First-principles data

| crystal | method | remark | electronic dielectric constant | static dielectric constant |
|---|---|---|---|---|
| amorphous Si68Y20Al12 oxynitride with 60% N | r2SCAN+rVV10 | a learned potential made the glass | 3.74 | 10.3 |
| an amorphous solid of 40.0% P2O5, 20.0% Al2O3, 35.0% Na2O, 5.0% K2O by moles | r2SCAN+rVV10 | a learned potential made the glass | 2.28 | 6.36 |
| a-Ge–Se–S (28 at.% Ge, 37 at.% Se and 35 at.% S) | r2SCAN+rVV10 | a learned potential made the glass | 5.14 | 6.89 |
| amorphous gallium aluminum oxide (Ga0.74Al0.26O1.5) | r2SCAN+rVV10 | a learned potential made the glass | 3.40 | 10.5 |